Calculated properties

AlLaRu₂Ge₂ (P4mm)
functional: DFT (PBEsol)
c-axis resistivity–mean free path product: 11.97 10⁻¹⁶ Ω m²

Ba₂CaCrN₄ (Pmmn)
functional: DFT (r2SCAN)
remark: elastically unstable
stiffness coefficient c11: 137 GPa
stiffness coefficient c12: 51.6 GPa
stiffness coefficient c13: 31.8 GPa
stiffness coefficient c22: 133 GPa
stiffness coefficient c23: 72.2 GPa
stiffness coefficient c33: 128 GPa

C₂₄H₂₈O₁₁S₂ (C2)
functional: r²SCAN+rVV10
stiffness coefficient c46: -0.5 GPa

Sb2AsSe (Cm), (001) surface, ending in As over Sb
functional: r²SCAN+rVV10
vacuum work function: 4.70 eV

AlN, calcium-zinc pair (Ca(Al)–Zn(Al))
functional: hybrid DFT (HSE06)
remark: shallow levels aren't counted
most positive stable net charge: 1 e
minimum stable defect charge q: -2 e

Cr₂HfZrTa₂C₆ (Pmm2), superlattice with 1/1 periodicity
functional: optPBE-vdW
net magnetization: 0.33 μ_B/atom

RbKCrS3 (C2/c)
functional: r²SCAN+rVV10 shifted to the HSE06 gap
long-wavelength refractive index: 2.41
ion-clamped dielectric constant: 5.81
refractive index at 589 nm: 2.64
birefringence in the long-wavelength limit: 0.387
birefringence at 589 nm: 0.854
direct absorption onset at α = 1 μm⁻¹: 1.23 eV

HfZrO₄ (Pc), lanthanum-scandium pair (La(Zr)–Sc(Hf)), ordered alloy
functional: PBE0
remark: the host may rearrange around La_Zr–Sc_Hf(+1)
(+/0) level relative to the valence band maximum: 1.04 eV

NaIn₂UI₆ (R3)
functional: r²SCAN+U shifted to the HSE06 gap
n(E ⊥ c) at 589 nm: 2.22
refractive index n_c at 589 nm: 2.18

MnFeSe₂ (P4̄m2), calculated at 300 K
functional: r²SCAN+rVV10
phononic part of the thermal conductivity for heat flow along the crystallographic a axis: 11 W/mK
lattice thermal conductivity along [010]: 11 W/mK
c-axis lattice thermal conductivity: 2.0 W/mK

C₂₆H₄₈N₂O₄ (P1̄)
functional: r²SCAN+rVV10
convex hull distance ΔE_hull: 82 meV atom⁻¹
cohesive energy per atom: 4.42 eV/atom
mass per unit volume: 1.20 g/cm^3

La₃SbO₇ (P1̄), Mössbauer hyperfine parameters of 121Sb
functional: DFT (r2SCAN)
mean isomer shift δ with respect to InSb: 7.71 mm/s

gallium phosphide (110) with a holmium overlayer
functional: r²SCAN with HSE06 band edges
remark: this method failed a lab check: a barrier's change between two contacts on one III–V crystal; this method failed a lab check: a barrier's change between two nitrides or other such compounds on Si or Ge; 4f levels left out
n-type barrier height: 1.07 eV
p-type barrier height: 1.16 eV

cubic Hf3N4 (I-43d), -1.5% uniaxial strain along [110]
functional: DFT (LDA)
calculated E_gap: 0.85 eV
measured: unstrained Hf3N4 (cubic (c-Hf3N4), I-43d): band gap = 1.8 eV

Mo3S3Br (R-3), (11-23) surface
functional: DFT (r2SCAN)
γ_surf: 0.44 J/m^2

Ga₇AlP₈ (F4̄3m)
functional: DFT (r2SCAN)
stiffness coefficient c11: 141 GPa
stiffness coefficient c12: 61.5 GPa
stiffness coefficient c44: 72.1 GPa